| Crystal | Space group | Theory | Remark | Result |
|---|---|---|---|---|
| Sc5As4P | I4/m, #87 | r2SCAN | - | conventional cell volume 403.4 Å³; number of formula units Z 2 |
| La2ZnBi4 | P-4m2 | r2SCAN | - | conventional cell volume 216.9 Å³; number of atoms in the cell 7 |
| TaWCN | Cm, #8 | MACE-MPA-0 (machine-learned potential) | - | conventional cell volume (Z = 4) 169.9 Å³; volume per atom 10.62 Å³ |
| HfCuAl | P4/nmm, #129 | optPBE-vdW | - | conventional cell volume (Z = 2) 101.9 Å³ |
| SnSeO5 | C2/c, #15 | PET-OMat-S (machine-learned potential) | - | conventional cell volume (28 atoms) 420.7 Å³; volume per atom 15.02 Å³ |
| Ce4Ni2C4N | Pmmm, #47 | r2SCAN | - | conventional cell volume 160.8 Å³; number of atoms in the cell 11 |
| Ba2CuO4 | Fmmm, #69 | PBEsol | - | conventional cell volume (Z = 4) 405.0 Å³ |
| Ni3Sn2Sb | Cmcm, #63 | BEEF-vdW | - | conventional cell volume (24 atoms) 427.7 Å³ |
| InGa2Se2S | Cm, #8 | PET-OMAD-S+D3(BJ) (machine-learned potential) | - | conventional cell volume 564.1 Å³; number of formula units Z 4 |
| Zr3Ga5 | Cmcm | r2SCAN | - | conventional cell volume 568.0 Å³; number of atoms in the cell 32; volume per atom 17.75 Å³ |
| CuAl | P6/mmm, #191 | PET-OMat-S (machine-learned potential) | - | conventional cell volume (Z = 3) 91.33 Å³ |
| B1 NbC | - | PET-OMat-S (machine-learned potential) | - | conventional cell volume 91.40 Å³; number of atoms in the cell 8; volume per atom 11.43 Å³ |
| Hf5Ta2N10 | C2/m, #12 | r2SCAN | - | conventional cell volume 495.0 Å³; number of atoms in the cell 34 |
| LiBeNbO3 | P3m1, #156 | r2SCAN | - | conventional cell volume (Z = 1) 52.50 Å³; volume per atom 8.750 Å³ |
| PbI2 | C2/m | PBE | - | conventional cell volume 1301 Å³; number of formula units Z 8 |
| Cu2InAlTe4 | I-4 | PET-MAD-S 1.6+D3(BJ) (machine-learned potential) | - | conventional cell volume 452.6 Å³; number of formula units Z 2 |
| Ag2CuGeS4 | I-4, #82 | PBEsol | - | conventional cell volume 322.0 Å³; number of formula units Z 2; volume per atom 20.13 Å³ |
| Ti5Si3C | P63/mcm, #193 | r2SCAN | - | conventional cell volume (Z = 2) 247.9 Å³ |
| HfVGe2 | Imm2 | MS-PBEl | doubtful: the cell isn't fully relaxed | conventional cell volume 141.0 Å³; number of formula units Z 2; volume per atom 17.62 Å³ |
| VBr3 | R-3, #148 | rev-vdW-DF2 | - | conventional cell volume (hexagonal axes, 24 atoms) 631.6 Å³ |
| MgZn3O4 | P63mc, #186 | r2SCAN | - | conventional cell volume 189.3 Å³; number of atoms in the cell 16 |
| SrAu3Ga | P63/mmc, #194 | r2SCAN | - | conventional cell volume 220.1 Å³; number of atoms in the cell 10 |
| Sc4IrCu3 | P4/mmm, #123 | vdW-DF2 | - | conventional cell volume (Z = 1) 145.4 Å³; volume per atom 18.17 Å³ |
| ScRu3Ge | Fm-3m, #225 | r2SCAN | - | conventional cell volume (120 atoms) 1842 Å³ |
| ZrV2Ga4 | I4/mmm, #139 | r2SCAN+rVV10 | - | conventional cell volume (Z = 2) 215.0 Å³; volume per atom 15.36 Å³ |
| Hf2In2N | R-3m, #166 | r2SCAN | - | conventional cell volume (hexagonal axes, 15 atoms) 279.8 Å³; volume per atom 18.65 Å³ |
| SnZnTeSe | P3m1 | r2SCAN+rVV10 | - | conventional cell volume 242.8 Å³; number of formula units Z 2 |
| ZnSnO3 | Ibam, #72 | PBE | - | conventional cell volume 711.0 Å³; number of formula units Z 8 |
| GaAlO3 | R32, #155 | MACE-MPA-0 (machine-learned potential) | - | conventional cell volume (hexagonal axes) 280.0 Å³; number of formula units Z 6 |
| CoNiB | Ima2, #46 | r2SCAN | - | conventional cell volume 103.0 Å³; number of formula units Z 4; volume per atom 8.580 Å³ |
| BaCu2S2 | P-3m1, #164 | PBEsol+D3 | - | conventional cell volume 94.09 Å³; number of atoms in the cell 5; volume per atom 18.82 Å³ |
| Al2TeO6 | P42/mnm | r2SCAN | - | conventional cell volume 173.2 Å³; number of formula units Z 2; volume per atom 9.620 Å³ |